Formula	Space group	Functional	Remark	Result
K2TiN2	P-3m1	PBEsol	-	conventional cell volume 89.70 Å³; number of atoms in the cell 5; volume per atom 17.94 Å³
Mo4Rh8Co3Ir	#8	HSE06	doubtful	conventional cell volume (32 atoms) 434.4 Å³
dibarium titanate	#139	HSE06	-	conventional cell volume (Z = 2) 212.5 Å³
Zn2Ge2AsP3	#5	HSE06	-	conventional cell volume 331.8 Å³; number of formula units Z 2; volume per atom 20.74 Å³
NbWSi	#69	r2SCAN+SOC	-	conventional cell volume (24 atoms) 366.4 Å³; volume per atom 15.27 Å³
Ga3NP2	#156	PET-MAD-S 1.6 (machine-learned potential)	-	conventional cell volume 102.9 Å³; number of formula units Z 1
Ti4GaC2	Cmcm	r2SCAN	-	conventional cell volume 363.7 Å³; number of formula units Z 4
ZrWSi2	#47	PET-OMat-S (machine-learned potential)	-	conventional cell volume (Z = 1) 65.05 Å³
Se8TeO3	#5	rev-vdW-DF2	-	conventional cell volume 553.6 Å³; number of atoms in the cell 24
Cu3AuI4	P-43m	r2SCAN+D4	-	conventional cell volume 227.4 Å³; number of formula units Z 1; volume per atom 28.43 Å³
Sn6GeC9	#160	PBE	-	conventional cell volume (hexagonal axes, 48 atoms) 732.8 Å³
cobalt(II) aluminate	#227	PBEsol	not the ground state	conventional cell volume 529.2 Å³; number of atoms in the cell 56
Ga4TeSeS2	#156	PBE+D3	-	conventional cell volume 199.0 Å³; number of formula units Z 1
Ca2AgAu3Ge2S4Se4	#3	HSE06	-	conventional cell volume (Z = 1) 422.0 Å³
BaPdP2O7	Pnma	r2SCAN+rVV10	-	conventional cell volume 577.3 Å³; number of atoms in the cell 44
zinc monoselenide	#160	PET-MAD-S 1.6 (machine-learned potential)	-	conventional cell volume (hexagonal axes, 30 atoms) 683.5 Å³